Calculated properties

At the r2SCAN+U+rVV10 level, Cl8NaSn2V [P2/m] shows a magnitude of the V spin magnetic moment with spin-orbit coupling of 1.74 μB. According to r2SCAN+U, Br8LiNpSn2 [P2/m] has a magnitude of the Np spin magnetic moment with spin-orbit coupling of 3.65 μB and a total spin mag. moment incl. SO coupling of 3.88 μB per formula unit. According to DFT (r2SCAN), F6KRuTl [I-4m2] has a magnitude of the Ru spin magnetic moment with spin-orbit coupling of 1.14 μB. At the DFT (r2SCAN) level, AuCMnY2 [P4/mmm] shows a magnitude of the Mn spin magnetic moment with spin-orbit coupling of 3.03 μB. At the DFT (r2SCAN) level, CsGdTe3O8 [R-3] shows a magnitude of the Gd spin magnetic moment with spin-orbit coupling of 6.84 μB and a total spin mag. moment incl. SO coupling of 6.97 μB per formula unit. At the DFT (r2SCAN) level, NpO6PaV [P-31c] shows a magnitude of the Np spin magnetic moment with spin-orbit coupling of 2.58 μB, a magnitude of the V spin magnetic moment with spin-orbit coupling of 1.44 μB and a total spin mag. moment incl. SO coupling of 4.87 μB per formula unit. At the r2SCAN+U+rVV10 level, CrI3Rb [C2/c] shows a magnitude of the Cr spin magnetic moment with spin-orbit coupling of 3.73 μB. According to r2SCAN+U, AgCuIrO4 [Imma] has a magnitude of the Cu spin magnetic moment with spin-orbit coupling of 0.54 μB, a magnitude of the O spin magnetic moment with spin-orbit coupling of 0.05 μB and a total spin mag. moment incl. SO coupling of 0.02 μB per formula unit. At the DFT (r2SCAN) level, Al2FeIr2MnTi2 [P-4m2] shows a magnitude of the Mn spin magnetic moment with spin-orbit coupling of 3.49 μB, a magnitude of the Fe spin magnetic moment with spin-orbit coupling of 1.83 μB and a total spin mag. moment incl. SO coupling of 2.11 μB per formula unit. At the r2SCAN+U level, Ac2CoO6Tl [P4mm] shows a magnitude of the Co spin magnetic moment with spin-orbit coupling of 2.81 μB. According to r2SCAN+U, CrF6Fr2Tl [Fm-3m] has a magnitude of the Cr spin magnetic moment with spin-orbit coupling of 2.42 μB and a total spin mag. moment incl. SO coupling of 3.00 μB per formula unit. According to DFT (r2SCAN), Cm2SeS [R-3m] has a magnitude of the Cm spin magnetic moment with spin-orbit coupling of 6.51 μB. At the r2SCAN+U level, O14P4PbV2 [P-1] shows a magnitude of the V spin magnetic moment with spin-orbit coupling of 1.54 μB and a total spin mag. moment incl. SO coupling of 4.00 μB per formula unit. According to r2SCAN+rVV10, Cs4US4 [I-42m] has a magnitude of the U spin magnetic moment with spin-orbit coupling of 1.64 μB and a total spin mag. moment incl. SO coupling of 1.92 μB per formula unit. At the DFT (r2SCAN) level, Co6HfSc5 [Cmmm] shows a magnitude of the Sc spin magnetic moment with spin-orbit coupling of 0.35 μB, a magnitude of the Hf spin magnetic moment with spin-orbit coupling of 0.32 μB, a magnitude of the Co spin magnetic moment with spin-orbit coupling of 1.14 μB and a total spin mag. moment incl. SO coupling of 2.03 μB per formula unit. According to DFT (r2SCAN), K2O6PaW [Fm-3m] has a magnitude of the Pa spin magnetic moment with spin-orbit coupling of 0.14 μB, a magnitude of the W spin magnetic moment with spin-orbit coupling of 0.34 μB and a total spin mag. moment incl. SO coupling of 0.92 μB per formula unit. According to r2SCAN+U, CaCu3Cr2Sb2O12 [Pn-3] has a magnitude of the Cu spin magnetic moment with spin-orbit coupling of 0.65 μB, a magnitude of the Cr spin magnetic moment with spin-orbit coupling of 2.40 μB and a total spin mag. moment incl. SO coupling of 3.00 μB per formula unit. According to r2SCAN+rVV10, Cl2Se2U [C2/m] has a magnitude of the U spin magnetic moment with spin-orbit coupling of 1.84 μB. At the DFT (r2SCAN) level, Am3K2O6 [C2/m] shows a magnitude of the Am spin magnetic moment with spin-orbit coupling of 4.97 μB and a total spin mag. moment incl. SO coupling of 16.50 μB per formula unit. At the r2SCAN+U level, Ba2NpO10P2 [C2/m] shows a magnitude of the Np spin magnetic moment with spin-orbit coupling of 0.75 μB and a total spin mag. moment incl. SO coupling of 0.94 μB per formula unit. At the r2SCAN+rVV10 level, Ag14Mn2Te9 [P-1] shows a magnitude of the Mn spin magnetic moment with spin-orbit coupling of 4.32 μB. At the DFT (r2SCAN) level, Br3Gd5O10Te2 [C2/m] shows a magnitude of the Gd spin magnetic moment with spin-orbit coupling of 6.82 μB. According to r2SCAN+rVV10, CdPuRbTe3 [Cmcm] has a magnitude of the Pu spin magnetic moment with spin-orbit coupling of 4.82 μB and a total spin mag. moment incl. SO coupling of 4.87 μB per formula unit. According to r2SCAN+rVV10, Br6PuRb3 [P2_1/c] has a magnitude of the Pu spin magnetic moment with spin-orbit coupling of 4.63 μB and a total spin mag. moment incl. SO coupling of 4.85 μB per formula unit. According to r2SCAN+U, Mn3FeSn2(PO4)6 [P1] has a magnitude of the Fe spin magnetic moment with spin-orbit coupling of 3.95 μB and a total spin mag. moment incl. SO coupling of 9.00 μB per formula unit. According to DFT (r2SCAN), NaSr3PtO6 [R-3c] has a magnitude of the Pt spin magnetic moment with spin-orbit coupling of 0.23 μB and a total spin mag. moment incl. SO coupling of 0.70 μB per formula unit. According to r2SCAN+U, Tl4AgNp3O12 [Im-3m] has a magnitude of the Ag spin magnetic moment with spin-orbit coupling of 0.20 μB and a magnitude of the Np spin magnetic moment with spin-orbit coupling of 0.97 μB. According to DFT (r2SCAN), MgMnSn [Pnma] has a magnitude of the Mn spin magnetic moment with spin-orbit coupling of 4.00 μB. According to r2SCAN+U, Ag3F6I2U [C2/m] has a magnitude of the U spin magnetic moment with spin-orbit coupling of 0.82 μB and a total spin mag. moment incl. SO coupling of 0.94 μB per formula unit. At the DFT (r2SCAN) level, BiO6PtSr2 [C2/m] shows a magnitude of the Pt spin magnetic moment with spin-orbit coupling of 0.35 μB. According to r2SCAN+rVV10, Br3F5Pu3 [P-62m] has a magnitude of the Pu spin magnetic moment with spin-orbit coupling of 4.53 μB and a total spin mag. moment incl. SO coupling of 15.56 μB per formula unit. According to r2SCAN+rVV10, FeTe2W [P3m1] has a magnitude of the Fe spin magnetic moment with spin-orbit coupling of 0.36 μB.